- D022 titanium trialuminide (space group I4/mmm): r²SCAN phonon energy at which the cumulative resistivity at 77 K reaches 50% of its total 25 meV
- orthorhombic Al5BaCuIr (space group Imm2): PBEsol+SOC phonon energy at which the cumulative resistivity at 77 K reaches 50% of its total 13 meV
- tetragonal Ge2Rh2Sr (space group I4/mmm): r²SCAN phonon energy at which the cumulative resistivity at 77 K reaches 50% of its total 12 meV
- hexagonal CGa2Mo2 (space group P63/mmc): r²SCAN phonon energy at which the cumulative resistivity at 77 K reaches 50% of its total 15 meV